Calculated properties

## amorphous Ga2O3, F on O's site, mean over sites, Fermi level at the valence band's top, against F2 molecules and O2 molecules
HSE results
remark: this method failed its lab check; a learned potential made the glass; only 2 of 6 sites gave a value; the carrier often lies away from the defect
formation energy (charge 0): 1.34 eV

## a-Al-N (50 at.% N, balance Al), oxygen at the nitrogen position (O$_\text{N}$), site average at E$_F$ = E$_v$, μ values from the O$_2$ and N$_2$ molecules
HSE results
remark: this method failed its lab check in oxides; a learned potential made the glass
formation energy (charge +1): -4.61 eV

## amorphous ZnSnO3, interstitial F, mean over sites, Fermi level at the valence band's top, against F2 molecules
HSE results
remark: this method failed its lab check; a learned potential made the glass; the carrier often lies away from the defect
formation energy (charge 0): -0.93 eV

## amorphous HfAl2O5, Be on Al's site, mean over sites, Fermi level at the valence band's top, against hcp Be and fcc Al
r²SCAN results
remark: the same calculation in HSE06 failed its lab check; a learned potential made the glass
formation energy (charge 0): 3.80 eV
formation energy (charge -1): 4.12 eV

## a-O-Hf-Si (16.7 at.% Hf and 16.7 at.% Si, balance O), interstitial boron atom (B$_\text{i}$), averaged over sites, E$_F$ = E$_{VBM}$, μ_B from α-rhombohedral B
r²SCAN results
remark: the same calculation in HSE06 failed its lab check; a learned potential made the glass
formation energy (charge +3): -6.30 eV
formation energy (charge +2): -3.06 eV
formation energy (charge +1): -1.15 eV

## a-Al-O-N (42.9 at.% O and 14.3 at.% N, balance Al), fluorine at the nitrogen position (F$_\text{N}$), site average at E$_F$ = E$_v$, μ values from the F$_2$ and N$_2$ molecules
HSE results
remark: this method failed its lab check in oxides; a learned potential made the glass
formation energy (charge +2): -6.77 eV
formation energy (charge +1): -2.93 eV
formation energy (charge 0): -0.07 eV

## a-O-Si (33.3 at.% Si, balance O), tellurium at the silicon position (Te$_\text{Si}$), site-averaged, E$_F$ at the VBM, chemical potentials from trigonal Te and elemental Si
r²SCAN results
remark: the same calculation in HSE06 failed its lab check; a learned potential made the glass
formation energy (charge +2): 6.88 eV
formation energy (charge +1): 6.25 eV
formation energy (charge 0): 6.68 eV
formation energy (charge -1): 11.52 eV

## amorphous Al2SiO5, interstitial C, mean over sites, Fermi level at the valence band's top, against graphite
r²SCAN results
remark: the same calculation in HSE06 failed its lab check; a learned potential made the glass
formation energy (charge +2): 0.22 eV
formation energy (charge +1): 2.48 eV
formation energy (charge 0): 4.20 eV
formation energy (charge -1): 7.17 eV
formation energy (charge -2): 10.84 eV

## amorphous Si3N4, interstitial Na, mean over sites, Fermi level at the valence band's top, against bcc Na
r²SCAN results
remark: the same calculation in HSE06 failed its lab check in oxides; a learned potential made the glass
formation energy (charge +1): -1.60 eV
formation energy (charge 0): 0.51 eV

## a-O-In-Ga-Zn (14.3 at.% In, 14.3 at.% Ga and 14.3 at.% Zn, balance O), aluminum at the indium position (Al$_\text{In}$), averaged over sites, Fermi level at the valence band maximum, referenced to fcc Al and tetragonal In
r²SCAN results
remark: the same calculation in HSE06 failed its lab check; a learned potential made the glass
formation energy (charge +1): -3.35 eV
formation energy (charge 0): -3.36 eV

## amorphous In2O3, interstitial B, mean over sites, Fermi level at the valence band's top, against α-rhombohedral B
r²SCAN results
remark: the same calculation in HSE06 failed its lab check; a learned potential made the glass
formation energy (charge +3): -7.46 eV

## a-O-Ti (33.3 at.% Ti, balance O), chlorine at the oxygen position (Cl$_\text{O}$), site average at E$_F$ = E$_v$, μ values from the Cl$_2$ and O$_2$ molecules
HSE results
remark: this method failed its lab check; a learned potential made the glass
formation energy (charge +1): -0.78 eV
formation energy (charge 0): 2.81 eV